Compound; Space group; Functional; Fermi energy range ΔE_F between the two doping limits [eV]
HgZn₂O₃ (mercury zinc oxide); Fdd2, #43; derived from HSE06, and from the study of doping limits (r2SCAN, against HSE06's band edges); 1.60